DFT results

Rb$_{2}$GeAs$_{2}$Se$_{6}$ (P$\bar{3}$)
functional: r2SCAN+rVV10 shifted to the HSE06 gap
calculated onset energy in excess of the band gap E$_{g}$: 0.27 eV
threshold energy for direct absorption of 10 per micrometer: 1.25 eV
α at 589 nm (direct transitions only): 16 per μm
photovoltaic efficiency limit of a 0.5 μm film from direct optical transitions: 23.6 %

Na$_{2}$LiCu$_{3}$C$_{6}$ (R32)
functional: DFT-PBEsol
average volume per atom: 18.4 A^3/atom

dipotassium tetraborate (K$_{2}$B$_{4}$O$_{7}$) (P$\bar{1}$)
functional: DFT-r2SCAN
energy above the convex hull: 0.0 meV per atom
cohesive energy E$_{c}$: 6.13 eV/atom
ρ: 2.50 g/cc

PdPt$_{2}$NiGe$_{2}$ (P3m1), at 3 GPa
functional: DFT-HSE06
average DOS within approximately ±0.2 eV of the Fermi level: 0.254 states/eV per atom

2H-moly disulfide (P6$_{3}$/mmc), W–vacancy defect pair (W$_\text{Mo}$–v$_\text{Mo}$)
functional: DFT-r2SCAN
acceptor ionization energy (-1/0): 0.04 eV
charge-state transition level (-2/-1) referenced to the VBM: 0.52 eV

tetragonal scheelite bismuth vanadium tetraoxide (I4$_{1}$/a), F dopant on an O site
functional: r2SCAN with HSE06 band edges
remark: further charges may be stable
ZPL energy for hole capture by the 0 charge state: 2.19 eV
lattice relaxation energy for hole capture by the 0 charge state: 0.82 eV
average phonon energy ⟨ħω⟩ for hole trapping at a defect of charge 0: 72 meV
classical hole capture barrier (q = 0): 0.57 eV
luminescence band maximum for radiative capture of a hole by the defect with charge 0: 1.37 eV
luminescence band width at 300 K for capture of a hole by the defect with charge 0: 0.61 eV

Ni$_{5}$ZnGa$_{4}$ (P4/mmm)
functional: DFT-r2SCAN
free-carrier plasma energy without interband screening: 6.65 eV
smallest principal value of unscreened ħω_p: 6.23 eV
lowest plasmon energy: 15.53 eV
quasi-static Q$_{LSPR}$ (−ε$_{1}$/ε$_{2}$) at 633 nm: 0.17
solar absorptance of an opaque sample: 38 %
VLT (10 nm film): 40 %

YAg$_{2}$Zn$_{3}$ (P6/mmm), (0001) facet, top layer 3 Zn, then YAg$_{2}$
functional: DFT-r2SCAN
work function: 4.68 eV